Sc$_{8}$AsP$_{3}$Te$_{3}$ in R$\bar{3}$m was studied in r2SCAN, where its average atomic basin volume of scandium from Bader analysis equals 13.5 Å^3, its average atomic basin volume of arsenic from Bader analysis equals 29.8 Å^3, its average atomic basin volume of phosphorus from Bader analysis equals 30.2 Å^3 and its average atomic basin volume of tellurium from Bader analysis equals 37.8 Å^3. Within r2SCAN, Mn$_{2}$Al$_{5}$ in P6$_{3}$/mmc is found to have an average atomic basin volume of manganese from Bader analysis of 21.9 Å^3 and an average atomic basin volume of aluminum from Bader analysis of 11.7 Å^3. Within r2SCAN, Ca$_{2}$Pd$_{3}$ZnGe$_{4}$ in P$\bar{4}$m2 is found to have an average atomic basin volume of calcium from Bader analysis of 14.0 Å^3, an average atomic basin volume of palladium from Bader analysis of 21.9 Å^3, an average atomic basin volume of zinc from Bader analysis of 15.6 Å^3 and an average atomic basin volume of germanium from Bader analysis of 19.7 Å^3. CsGd$_{2}$CuTeS$_{3}$ in Cmcm was studied in r²SCAN+rVV10, where its average atomic basin volume of cesium from Bader analysis equals 34.2 Å^3, its average atomic basin volume of gadolinium from Bader analysis equals 17.2 Å^3, its average atomic basin volume of copper from Bader analysis equals 14.0 Å^3, its average atomic basin volume of tellurium from Bader analysis equals 45.6 Å^3 and its average atomic basin volume of sulfur from Bader analysis equals 28.3 Å^3. Within r2SCAN, FrAgF$_{3}$ in I4/mcm is found to have an average atomic basin volume of francium from Bader analysis of 34.9 Å^3, an average atomic basin volume of silver from Bader analysis of 15.3 Å^3 and an average atomic basin volume of fluorine from Bader analysis of 14.3 Å^3. YIrSi in Pnma was studied in r2SCAN, where its average atomic basin volume of yttrium from Bader analysis equals 14.2 Å^3, its average atomic basin volume of iridium from Bader analysis equals 24.4 Å^3 and its average atomic basin volume of silicon from Bader analysis equals 15.2 Å^3. Within r2SCAN, La$_{2}$Ru$_{7}$B$_{8}$ in P4$_{2}$/m is found to have an average atomic basin volume of lanthanum from Bader analysis of 19.8 Å^3, an average atomic basin volume of ruthenium from Bader analysis of 15.5 Å^3 and an average atomic basin volume of boron from Bader analysis of 7.8 Å^3. Ca$_{2}$Au$_{3}$Si in Cm was studied in r2SCAN, where its average atomic basin volume of calcium from Bader analysis equals 13.5 Å^3, its average atomic basin volume of gold from Bader analysis equals 27.5 Å^3 and its average atomic basin volume of silicon from Bader analysis equals 17.8 Å^3. La4GaBiO in Cmcm was studied in r²SCAN+rVV10, where its average atomic basin volume of lanthanum from Bader analysis equals 26.4 Å^3, its average atomic basin volume of gallium from Bader analysis equals 38.8 Å^3, its average atomic basin volume of bismuth from Bader analysis equals 44.7 Å^3 and its average atomic basin volume of oxygen from Bader analysis equals 12.8 Å^3. Li2As in P-62c was studied in r2SCAN, where its average atomic basin volume of lithium from Bader analysis equals 3.7 Å^3 and its average atomic basin volume of arsenic from Bader analysis equals 39.3 Å^3. Within r2SCAN, AgPdRhO4 in Imma is found to have an average atomic basin volume of silver from Bader analysis of 19.4 Å^3, an average atomic basin volume of palladium from Bader analysis of 11.9 Å^3, an average atomic basin volume of rhodium from Bader analysis of 12.3 Å^3 and an average atomic basin volume of oxygen from Bader analysis of 10.6 Å^3. Within r2SCAN, HfNi$_{2}$Ir in P4/mmm is found to have an average atomic basin volume of hafnium from Bader analysis of 11.6 Å^3, an average atomic basin volume of nickel from Bader analysis of 12.1 Å^3 and an average atomic basin volume of iridium from Bader analysis of 18.8 Å^3. La$_{3}$Al$_{5}$S$_{12}$ in Ia$\bar{3}$d was studied in r2SCAN, where its average atomic basin volume of lanthanum from Bader analysis equals 20.5 Å^3, its average atomic basin volume of aluminum from Bader analysis equals 5.1 Å^3 and its average atomic basin volume of sulfur from Bader analysis equals 29.2 Å^3. Within r2SCAN, Li$_{4}$GeTcO$_{6}$ in C2 is found to have an average atomic basin volume of lithium from Bader analysis of 2.9 Å^3, an average atomic basin volume of germanium from Bader analysis of 6.1 Å^3, an average atomic basin volume of technetium from Bader analysis of 10.4 Å^3 and an average atomic basin volume of oxygen from Bader analysis of 13.0 Å^3. CsHgCl3 in P32 was studied in r²SCAN+rVV10, where its average atomic basin volume of cesium from Bader analysis equals 39.3 Å^3, its average atomic basin volume of mercury from Bader analysis equals 20.1 Å^3 and its average atomic basin volume of chlorine from Bader analysis equals 31.6 Å^3. Within r2SCAN, MoRh2B4 in Immm is found to have an average atomic basin volume of molybdenum from Bader analysis of 11.4 Å^3, an average atomic basin volume of rhodium from Bader analysis of 12.9 Å^3 and an average atomic basin volume of boron from Bader analysis of 6.9 Å^3. Within r²SCAN+rVV10, K$_{2}$MgI$_{2}$Br$_{2}$ in C2/m is found to have an average atomic basin volume of potassium from Bader analysis of 22.2 Å^3, an average atomic basin volume of magnesium from Bader analysis of 6.5 Å^3, an average atomic basin volume of iodine from Bader analysis of 51.7 Å^3 and an average atomic basin volume of bromine from Bader analysis of 42.3 Å^3. Ta2V4Zn3N3 in C2/c was studied in r2SCAN, where its average atomic basin volume of tantalum from Bader analysis equals 15.5 Å^3, its average atomic basin volume of vanadium from Bader analysis equals 9.4 Å^3, its average atomic basin volume of zinc from Bader analysis equals 14.8 Å^3 and its average atomic basin volume of nitrogen from Bader analysis equals 9.4 Å^3. Within r²SCAN+rVV10, Tl5PaSe5 in C2/m is found to have an average atomic basin volume of thallium from Bader analysis of 33.7 Å^3, an average atomic basin volume of protactinium from Bader analysis of 20.7 Å^3 and an average atomic basin volume of selenium from Bader analysis of 32.4 Å^3. Within r2SCAN, Gd$_{2}$GeO$_{4}$(CO$_{3}$) in P$\bar{1}$ is found to have an average atomic basin volume of gadolinium from Bader analysis of 14.3 Å^3, an average atomic basin volume of germanium from Bader analysis of 7.9 Å^3, an average atomic basin volume of carbon from Bader analysis of 2.9 Å^3 and an average atomic basin volume of oxygen from Bader analysis of 13.8 Å^3. LiMgPdF$_{6}$ in P4$_{2}$nm was studied in r2SCAN, where its average atomic basin volume of lithium from Bader analysis equals 3.0 Å^3, its average atomic basin volume of magnesium from Bader analysis equals 4.5 Å^3, its average atomic basin volume of palladium from Bader analysis equals 12.2 Å^3 and its average atomic basin volume of fluorine from Bader analysis equals 13.4 Å^3. La4Ir3 in R-3m was studied in r2SCAN, where its average atomic basin volume of lanthanum from Bader analysis equals 22.4 Å^3 and its average atomic basin volume of iridium from Bader analysis equals 30.6 Å^3. Within r2SCAN, La6Ge2Bi in Immm is found to have an average atomic basin volume of lanthanum from Bader analysis of 30.3 Å^3, an average atomic basin volume of germanium from Bader analysis of 29.9 Å^3 and an average atomic basin volume of bismuth from Bader analysis of 45.5 Å^3. LaZn$_{2}$InAl in I$\bar{4}$m2 was studied in r2SCAN, where its average atomic basin volume of lanthanum from Bader analysis equals 23.8 Å^3, its average atomic basin volume of zinc from Bader analysis equals 20.1 Å^3, its average atomic basin volume of indium from Bader analysis equals 24.2 Å^3 and its average atomic basin volume of aluminum from Bader analysis equals 17.6 Å^3. Within r²SCAN+rVV10, Cs$_{3}$SnGe$_{2}$Cl$_{9}$ in P$\bar{3}$m1 is found to have an average atomic basin volume of cesium from Bader analysis of 38.7 Å^3, an average atomic basin volume of tin from Bader analysis of 20.4 Å^3, an average atomic basin volume of germanium from Bader analysis of 15.6 Å^3 and an average atomic basin volume of chlorine from Bader analysis of 31.7 Å^3. Within r²SCAN+rVV10, Cs$_{2}$RbSbBr$_{6}$ in P2$_{1}$/c is found to have an average atomic basin volume of cesium from Bader analysis of 40.5 Å^3, an average atomic basin volume of rubidium from Bader analysis of 27.9 Å^3, an average atomic basin volume of antimony from Bader analysis of 20.2 Å^3 and an average atomic basin volume of bromine from Bader analysis of 43.6 Å^3. Within r2SCAN, V in Pm-3n is found to have an average atomic basin volume of vanadium from Bader analysis of 13.5 Å^3. NaNdSe$_{2}$ in R$\bar{3}$m was studied in r²SCAN+rVV10, where its average atomic basin volume of sodium from Bader analysis equals 9.7 Å^3, its average atomic basin volume of neodymium from Bader analysis equals 19.8 Å^3 and its average atomic basin volume of selenium from Bader analysis equals 39.0 Å^3. Within r²SCAN+rVV10, C$_{6}$H$_{4}$N$_{2}$S$_{4}$ in P2$_{1}$/c is found to have an average atomic basin volume of carbon from Bader analysis of 10.7 Å^3, an average atomic basin volume of hydrogen from Bader analysis of 5.7 Å^3, an average atomic basin volume of nitrogen from Bader analysis of 14.3 Å^3 and an average atomic basin volume of sulfur from Bader analysis of 23.8 Å^3. NaTmGeO$_{4}$ in Pnma was studied in r2SCAN, where its average atomic basin volume of sodium from Bader analysis equals 8.2 Å^3, its average atomic basin volume of thulium from Bader analysis equals 12.7 Å^3, its average atomic basin volume of germanium from Bader analysis equals 7.9 Å^3 and its average atomic basin volume of oxygen from Bader analysis equals 16.2 Å^3. Within r²SCAN+rVV10, CsRbTlBi in Imm2 is found to have an average atomic basin volume of cesium from Bader analysis of 40.6 Å^3, an average atomic basin volume of rubidium from Bader analysis of 32.4 Å^3, an average atomic basin volume of thallium from Bader analysis of 44.1 Å^3 and an average atomic basin volume of bismuth from Bader analysis of 56.2 Å^3. Within r²SCAN+rVV10, Tl$_{2}$AgZnBr$_{5}$ in Cmc2$_{1}$ is found to have an average atomic basin volume of thallium from Bader analysis of 30.2 Å^3, an average atomic basin volume of silver from Bader analysis of 20.8 Å^3, an average atomic basin volume of zinc from Bader analysis of 13.5 Å^3 and an average atomic basin volume of bromine from Bader analysis of 34.2 Å^3.